First-principles data

Within r2SCAN+rVV10, Ni3 Te5 Ti1 (space group P63mc, no. 186) is found to have a unit cell volume of 369.0 Å³ and a number of atoms in the cell of 18. C1 Hf1 N1 Ti1 (space group Pmm2, no. 25) was studied in TM, where its unit cell volume equals 45.13 Å³ and its number of formula units Z equals 1. Cd4AsP3 (space group P21) was studied in r2SCAN+rVV10, where its unit cell volume (16 atoms) equals 348.8 Å³. Within DFT (LDA), Cu1 Ni1 Zn1 Zr1 (space group F-43m, no. 216) is found to have a unit cell volume of 216.4 Å³ and a number of formula units Z of 4. Within PET-OMat-S (machine-learned potential), Sn6BiAs (space group R3m) is found to have a unit cell volume (hexagonal axes, 24 atoms) of 706.4 Å³. Within DFT-PBEsol, Cu2 Lu2 Pb1 S6 Sr1 (space group Amm2, no. 38) is found to have a unit cell volume (24 atoms) of 485.0 Å³. Ag2 C6 Se5 Sr4 (space group P-1, no. 2) was studied in r2SCAN+rVV10, where its unit cell volume (Z = 1) equals 351.0 Å³. O6 Os2 Rb1 (space group Fd-3m, no. 227) was studied in DFT-PBEsol, where its unit cell volume (72 atoms) equals 1026 Å³. TiCuAl2 (space group Pmn21) was studied in PET-OMat-S (machine-learned potential), where its unit cell volume equals 119.2 Å³ and its number of formula units Z equals 2. Ag5 In1 Sc6 (space group Cmmm, no. 65) was studied in DFT-r2SCAN, where its unit cell volume equals 488.9 Å³ and its number of atoms in the cell equals 24. Within r2SCAN+rVV10, SrAg3Sb2 (space group C2/m) is found to have a unit cell volume of 584.9 Å³ and a number of atoms in the cell of 24. Co2 Mn1 Sn1 (space group Fm-3m, no. 225) was studied in DFT-r2SCAN, where its unit cell volume (Z = 4) equals 210.7 Å³ and its volume per atom equals 13.17 Å³.